ScRh3 [Pm-3m, cubic] was studied in DFT-r2SCAN, where its cell volume V (Z = 1) equals 59.12 Å³ and its volume per atom equals 14.78 Å³. Within DFT-PBE, PbSnPBi [R3m, rhombohedral] is found to have a unit cell volume (hexagonal axes, 12 atoms) of 418.8 Å³.